Calculated properties

Within r2SCAN+U, FeVB2O6 (R-3) is found to have a magnetic moment of 0.30 μB/atom.
Ba4Co3NbO12 (P1) was studied in r2SCAN+U, where its magnetic moment equals 0.00 μB/atom.
Within PBEsol, Co3Ti (Fm-3m) is found to have a magnetic moment of 0.74 μB/atom.
SnMnSr (P4/nmm) was studied in r²SCAN, where its magnetic moment equals 0.00 μB/atom.
Within r²SCAN, Ga2Pt2Ni5 (C2/m) is found to have a magnetic moment of 0.23 μB/atom.
Al2Fe21B6 (Fm-3m) was studied in r²SCAN, where its magnetic moment equals 1.72 μB/atom.
Within r²SCAN, K3SbS4 (Cmc21) is found to have a magnetic moment of 0.00 μB/atom.
MoO2 (I4/m) was studied in r²SCAN, where its magnetic moment equals 0.00 μB/atom.
Within r²SCAN, CoPaLi2H8 (P2/m) is found to have a magnetic moment of 0.17 μB/atom.
FeCo3Pd (P21/m) was studied in mBEEF, where its magnetic moment equals 1.76 μB/atom.
Within r2SCAN+rVV10, CeCsGeS4 (P21/m) is found to have a magnetic moment of 0.00 μB/atom.
Sn2BeZnCs4Te8 (Cc) was studied in r²SCAN, where its magnetic moment equals 0.00 μB/atom.
Sn2Pt9Fe (P4/mmm) was studied in r²SCAN, where its magnetic moment equals 0.00 μB/atom.
ZrLu15O24 (C2) was studied in r²SCAN, where its magnetic moment equals 0.00 μB/atom.
AcAsS (C2/m) was studied in r²SCAN, where its magnetic moment equals 0.00 μB/atom.
Ga2PdY8 (C2/m) was studied in r²SCAN, where its magnetic moment equals 0.00 μB/atom.
Within r²SCAN, Au6RhMn2 (C2/m) is found to have a magnetic moment of 0.00 μB/atom.
CoAgF5 (C2/c) was studied in r2SCAN+U+rVV10, where its magnetic moment equals 0.00 μB/atom.
Mo10Tl3O30 (C2/m) was studied in r2SCAN+U, where its magnetic moment equals 0.02 μB/atom.
NbFeCo (Imma) was studied in r²SCAN, where its magnetic moment equals 1.46 μB/atom.
Within r²SCAN, Mg2SbN3 (C2/m) is found to have a magnetic moment of 0.00 μB/atom.
TiTaP3O12 (R-3) was studied in r²SCAN, where its magnetic moment equals 0.00 μB/atom.
MnMgSe2 (R-3m) was studied in r²SCAN, where its magnetic moment equals 0.00 μB/atom.
Ag2V2O7 (P-1) was studied in r2SCANh, where its magnetic moment equals 0.00 μB/atom.
ZrNpPbO6 (P-31c) was studied in r²SCAN, where its magnetic moment equals 0.11 μB/atom.
Within optB86b-vdW, Sr3As2S6 (C2/c) is found to have a magnetic moment of 0.00 μB/atom.
MnCaI4 (C2/m) was studied in r2SCAN+U+rVV10, where its magnetic moment equals 0.00 μB/atom.
Within r2SCAN+D3, half-Heusler NiTiSb (remark: in its own antiferromagnetic order) is found to have a magnetic moment of 0.00 μB/atom.
Na2GeICl3 (Imm2) was studied in r2SCAN+rVV10, where its magnetic moment equals 0.00 μB/atom.
TiOs2Be (Fm-3m) was studied in PBEsol, where its magnetic moment equals 0.00 μB/atom.
AlPO4 (Pm) was studied in r²SCAN, where its magnetic moment equals 0.00 μB/atom.
Within r²SCAN, HfSi2O6 (P42/mnm) is found to have a magnetic moment of 0.00 μB/atom.